## Ni₅Zn₂Al₃ (P4/mmm)
GGA-PBE results
volume of the unit cell (Z = 1): 121.1 Å³

## La₄SnAs₂Te (P2/m)
r2SCAN+rVV10 results
unit cell volume (Z = 1): 255.2 Å³

## LiScAuAl (F-43m)
PET-OMat-S (machine-learned potential) results
unit cell volume (16 atoms): 266.8 Å³
volume per atom: 16.67 Å³

## Mg2PCl (P3m1)
SCAN results
cell volume V: 85.61 Å³
number of formula units Z: 1

## ThPt₁₂ (I4/mmm)
GGA-PBEsol results
unit cell volume (Z = 2): 430.8 Å³
volume per atom: 16.57 Å³

## Zr₂Co (I4/mcm)
revPBE results
unit-cell volume (12 atoms): 225.4 Å³
volume per atom: 18.78 Å³

## InTe (Fm-3m)
PBE+D3 results
unit cell volume: 236.7 Å³
number of atoms in the cell: 8

## RbKBa₂F₆ (P2₁/m)
r²SCAN results
conventional cell volume: 407.4 Å³
number of formula units Z: 2